Calculated properties

r2SCAN+rVV10 gives C4H12F10N2Th2 [P2_1/c] a mean atoms-in-molecules (AIM) basin volume for N of 10.7 Å^3, a mean atoms-in-molecules (AIM) basin volume for H of 4.0 Å^3, a mean atoms-in-molecules (AIM) basin volume for Th of 16.0 Å^3, a mean atoms-in-molecules (AIM) basin volume for C of 7.9 Å^3 and a mean atoms-in-molecules (AIM) basin volume for F of 14.2 Å^3.

r²SCAN predicts that Mg6NiIn3 [Pnnm] has a L* value of 90, a CIE a* of -1, a b* of 0.00 and a chroma (C*_ab) of 1.

r²SCAN predicts that Y8NiAg2 [C2/m] has an elastic constant C46 of 5.0 GPa.

r²SCAN gives Ca3YHf2As6 [C2/m] a volume-specific absorption cross-section σ_abs/V of a small sphere in H₂O (400–700 nm) of 18 μm²/μm³ and a volume-specific absorption cross-section σ_abs/V of a small sphere in H₂O (700–1350 nm) of 5.8 μm²/μm³.